Cu2Ni3Ba (P6/mmm, No. 191); HSE12s; volume of the unit cell 93.61 Å³; number of atoms in the cell 6
SnSrAuAgCl6 (R3, No. 146); r2SCAN+D3(BJ); unit-cell volume (hexagonal axes) 845.3 Å³; number of atoms in the cell 30
InBi (I4/m); PET-OMAD-S (machine-learned potential); cell volume V (16 atoms) 468.0 Å³
Nb3Si5C8 (P3m1, No. 156); PET-OMAD-S (machine-learned potential); unit cell volume (Z = 1) 187.8 Å³; volume per atom 11.74 Å³
ordered Si0.5Ge0.25Sn0.25 (P3m1, No. 156); PET-OMAD-S (machine-learned potential); unit cell volume (4 atoms) 95.97 Å³
SnCaB12 (Fm-3m, No. 225); r2SCAN meta-GGA; unit cell volume (Z = 4) 578.5 Å³
NiPtIrSi3 (Pmm2, No. 25); GGA-PBEsol; cell volume V (Z = 1) 83.92 Å³
hexagonal close-packed iridium; r2SCAN meta-GGA; cell volume 28.52 Å³; number of atoms in the cell 2
GeSiO4 (P2/m); GGA-PBEsol; unit cell volume 51.80 Å³; number of atoms in the cell 6; volume per atom 8.633 Å³
GeSi5 (I-4m2, No. 119); GGA-PBEsol; cell volume V (12 atoms) 246.6 Å³
Sr2CuP2O8 (C2/m, No. 12); r2SCAN meta-GGA; unit cell volume (Z = 2) 369.5 Å³
ordered Cs0.5Na2.5As (P3m1, No. 156); r2SCAN+rVV10; unit cell volume 239.2 Å³; number of atoms in the cell 8; volume per atom 29.90 Å³
HfZrO4 (Pc); r2SCAN meta-GGA; volume of the unit cell 135.1 Å³; number of atoms in the cell 12; volume per atom 11.26 Å³
Mo4TiSc (F-43m, No. 216); GGA-PBEsol; volume of the unit cell 408.5 Å³; number of atoms in the cell 24
Cr2CuCl6 (Cm, No. 8); r2SCAN meta-GGA; unit-cell volume (18 atoms) 389.2 Å³; volume per atom 21.62 Å³
BiGa2Ni4ZrHf3Sb (C2, No. 5); SG4; cell volume (Z = 2) 425.0 Å³; volume per atom 17.71 Å³